| formula | space group | method | result |
|---|---|---|---|
| PtPdSi | I-4m2 | PBE | cell volume V 94.21 Å³; number of atoms in the cell 6 |
| HgSnSeTe | P-6m2 | rev-vdW-DF2 | conventional cell volume 255.9 Å³; number of atoms in the cell 8 |
| LaZrPb | P4/nmm | vdW-DF3-opt1 | cell volume 172.8 Å³; number of formula units Z 2; volume per atom 28.80 Å³ |
| La6FeTe2 | P-62m | r2SCAN+rVV10 | cell volume V (9 atoms) 277.1 Å³; volume per atom 30.79 Å³ |
| CdGe2Cl6 | C2/m | LDA | unit cell volume 418.0 Å³; number of formula units Z 2; volume per atom 23.22 Å³ |
| SnSiO4 | P21/c | PET-OMat-S (machine-learned potential) | unit cell volume 113.3 Å³; number of formula units Z 2 |
| WAl | P4/nmm | r2SCAN | unit cell volume (4 atoms) 61.36 Å³ |
| Y5Ag | P4/mmm | SevenNet-0 (machine-learned potential) | unit cell volume (Z = 1) 180.0 Å³ |
| MnFePt2 | P4/mmm | PBE | cell volume V 57.20 Å³; number of atoms in the cell 4 |
| KNa3InGa3BiSb15 | Pm | r2SCAN+rVV10 | cell volume V (Z = 1) 754.6 Å³; volume per atom 31.44 Å³ |
| Sr5Bi2OTe | P4/mmm | PBEsol | volume of the conventional unit cell (Z = 1) 291.9 Å³ |
| LaTlS2 | R-3m | r2SCAN | conventional cell volume (hexagonal axes) 352.3 Å³; number of formula units Z 3 |